First-principles data

According to GGA-PBEsol, full-Heusler GaCo2Fe (biaxially strained by -0.8% in the (001) plane) has a magnetic moment of 1.24 μB per atom. Experiment gives unstrained GaCo2Fe (Fm-3m) a saturation moment per atom of 1.29 μB (at 4.2 or 5 K).